I-42d CuAlSe2(103) on Cm AlGa3N4(010) [wurtzite (11-20)]
functional: r2SCAN+rVV10
work of separation: 1.15 J/m²
shortest distance across: 1.86 Å
interface dipole: 1.29 eV

NbAu2(11-20) [P6/mmm] on top of MgSe(100) [Fm-3m]
functional: r2SCAN+rVV10
remark: this method failed a lab check: work of separation
work of separation: 1.34 J/m²

SrNiF6(11-20) [R-3m] on top of Ga2O3(100) [C2/m]
functional: r2SCAN+rVV10
work of separation: 0.380 J/m²
shortest distance across: 2.30 Å
interface dipole: 0.383 eV

Ti2N(111) with a Bi(0001) overlayer
functional: r2SCAN+rVV10
work of separation: 1.28 J/m²
contact angle: 0 degrees
spacing: 2.24 Å

Co2FeAl(110) [Fm-3m] on top of CaSnO3(100) [Pnma], fit 3
functional: r2SCAN+rVV10
remark: this method failed a lab check: work of separation
work of separation: 2.24 J/m²

I41md TaP(101) on C2/m As2Te3(100)
functional: r2SCAN+rVV10
remark: this method failed a lab check: work of separation
work of separation: 1.92 J/m²

CaMg2Sb2(10-11) [P-3m1] on top of SrMg2Bi2(10-11) [P-3m1]
functional: r2SCAN+rVV10
work of separation: 1.06 J/m²
shortest distance across: 2.83 Å
interface dipole: 0.0442 eV

BiFeO3(11-20) [R3c] on top of CaTiO3(001) [Pnma]
functional: r2SCAN+rVV10
work of separation: 2.50 J/m²
shortest distance across: 1.92 Å
interface dipole: 0.83 eV

ZrS2(0001) [P-3m1] on top of InGaSb2(112) [P-4m2] [zincblende (110)]
functional: r2SCAN+rVV10
work of separation: 0.23 J/m²
shortest distance across: 3.31 Å
interface dipole: 0.79 eV

Co2Al9(101) [P21/c] on top of KCuO2(110) [Cmcm]
functional: r2SCAN+rVV10
remark: this method failed a lab check: work of separation
work of separation: 3.22 J/m²

Ag(111) [Fm-3m] on top of Dy2O2Te(103) [I4/mmm]
functional: r2SCAN+rVV10
remark: this method failed a lab check: work of separation
work of separation: 1.03 J/m²

P-4m2 InGaP2(100) [zincblende (110)] on P63mc InN(11-20)
functional: r2SCAN+rVV10
work of separation: 1.20 J/m²
shortest distance across: 1.79 Å
interface dipole: 0.36 eV